Computed values

* Y$_{2}$CuGe (space group Amm2): r²SCAN Ge 4p electron count per atom (filled states) 3.4, mean energy of the filled germanium 4p states measured from the Fermi level -2.29 eV
* Ba$_{2}$LaSnSe$_{5}$ (space group Cmc2$_{1}$): r2SCAN+rVV10 Ba 5p electron count per atom (filled states) 6.0, mean energy of the filled barium 5p states measured from the Fermi level -13.86 eV, La 5d electron count per atom (filled states) 1.8, La 4f electron count per atom (filled states) 0.2, mean energy of the filled lanthanum 4f states measured from the Fermi level -2.38 eV, Sn 5s electron count per atom (filled states) 1.5